Computed values

| Compound | Symmetry | Case | Method | V/N [Å^3/atom] |
|---|---|---|---|---|
| strontium indium nitride (SrIn2N2) | P6_3/mmc, hexagonal | - | DFT (r2SCAN) | 17.6 |
| tantalum gold carbide (Ta3AuC2) | P6_3/mmc, hexagonal | - | DFT (r2SCAN) | 13.6 |
| yttrium platinum arsenide (Y3Pt4As4) | Immm, orthorhombic | - | DFT-PBEsol | 19.2 |
| BeHg4Se3S2 | Imm2 | at 4 GPa | PET-OMat-S (machine-learned potential) | 24.4 |
| intermetallic HfFe4Au | F-43m, cubic | - | DFT-PBEsol | 13.1 |
| vanadium gallium nitride (V3GaN) | Cmcm, orthorhombic | - | DFT (r2SCAN) | 11.8 |
| Ge6As2Te9 | R3m | - | vdW-DF-cx | 29.7 |
| vanadium aluminum nitride (V2AlN) | P6_3/mmc, hexagonal | - | r2SCAN+D3(BJ) | 11.3 |